compound & symmetry & functional & remark & result \\
\hline
Ta3Sn & Cmmm & SOGGA & - & cell volume (8 atoms) 144.6 Å³ \\
wurtzite BP & - & PBE+D3 & - & cell volume (4 atoms) 46.30 Å³ \\
TaCrGe & P-62m & r²SCAN & - & cell volume 130.3 Å³; number of formula units Z 3 \\
N2S3O2 & C2/c & r2SCAN+D3(BJ)-ATM & - & cell volume 478.1 Å³; number of atoms in the cell 28 \\
SrLa2Al2O7 & Cmmm & HSE & - & cell volume (48 atoms) 568.3 Å³ \\
SrCuO2 & Cmcm & r²SCAN & - & cell volume (16 atoms) 228.0 Å³; volume per atom 14.25 Å³ \\
Li2TaNbO6 & R3 & SevenNet-l3i5 (machine-learned potential) & - & cell volume (hexagonal axes) 330.4 Å³; number of atoms in the cell 30 \\
RhCu3 & Cmme & PET-OMat-S (machine-learned potential) & - & cell volume (Z = 4) 203.2 Å³; volume per atom 12.70 Å³ \\
Y3O2 & R-3m & MACE-MPA-0 (machine-learned potential) & - & cell volume (hexagonal axes) 268.8 Å³; number of formula units Z 3 \\
Zn4S3Se & P3m1 & RPBE & - & cell volume 174.4 Å³; number of formula units Z 1 \\
Na8Au3 & R-3m & r2SCAN+rVV10 & - & cell volume (hexagonal axes) 754.1 Å³; number of atoms in the cell 33 \\
InTe & C2/m & PBEsol+D3(BJ) & - & cell volume 269.6 Å³; number of atoms in the cell 8 \\
Mg30ZnCrO32 & P4/mmm & r2SCAN+U & - & cell volume (64 atoms) 599.0 Å³; volume per atom 9.360 Å³ \\
Ti6MoWFe4 & I4/mmm & PET-OMat-S (machine-learned potential) & - & cell volume (24 atoms) 335.6 Å³; volume per atom 13.99 Å³ \\
TaVWC2 & R3m & GGA-PBEsol & - & cell volume (hexagonal axes, Z = 3) 169.2 Å³ \\
3R graphite (C) & - & DFT-LDA & doubtful: it relaxed to a cell whose proportions differ from the given one's by over 8% & cell volume (hexagonal axes, 6 atoms) 47.99 Å³; volume per atom 7.998 Å³ \\
InAl3Sb2P2 & P3m1 & GGA-PBEsol & - & cell volume 206.6 Å³; number of formula units Z 1; volume per atom 25.83 Å³ \\
Hf4Al2SiGe3 & Cm & GGA-PBEsol & - & cell volume 342.9 Å³; number of formula units Z 2 \\
NiInGe & F-43m & optB88-vdW & - & cell volume 218.5 Å³; number of atoms in the cell 12 \\
MgAg2GeS4 & I-4 & MACE-MPA-0 (machine-learned potential) & - & cell volume (16 atoms) 368.6 Å³; volume per atom 23.04 Å³ \\
Pb2GeSe3 & P-3m1 & PET-OMAD-S (machine-learned potential) & - & cell volume (6 atoms) 155.9 Å³ \\
Cs3RhClF5 & Cm & r2SCAN+SOC & - & cell volume (20 atoms) 548.3 Å³ \\
InAlAsSb & R3m & PET-OMAD-S (machine-learned potential) & - & cell volume (hexagonal axes) 341.2 Å³; number of formula units Z 3; volume per atom 28.44 Å³ \\
δ′-Ti2N & - & GGA-PBEsol & - & cell volume (Z = 4) 148.5 Å³; volume per atom 12.37 Å³ \\
MgY3GaSi & I4/mmm & GGA-PBEsol & - & cell volume (24 atoms) 549.4 Å³; volume per atom 22.89 Å³ \\
Pt3Al & R-3m & PET-OMat-S (machine-learned potential) & - & cell volume (hexagonal axes) 180.4 Å³; number of atoms in the cell 12 \\
Ti2W10AlCu3 & Fmm2 & SevenNet-0 (machine-learned potential) & - & cell volume 965.9 Å³; number of formula units Z 4 \\
SrZnSb2 & Pnma & r²SCAN & - & cell volume 451.0 Å³; number of atoms in the cell 16 \\
ε-TiH2 & I4/mmm & r²SCAN & - & cell volume 42.96 Å³; number of formula units Z 2; volume per atom 7.160 Å³ \\
KTlSe2 & I-42d & r²SCAN & - & cell volume (Z = 4) 545.6 Å³; volume per atom 34.10 Å³ \\
RhPSe & Pca21 & r²SCAN & - & cell volume 198.4 Å³; number of formula units Z 4 \\
In4PAsSb2 & Cm & GGA-PBEsol & - & cell volume (16 atoms) 489.4 Å³; volume per atom 30.59 Å³ \\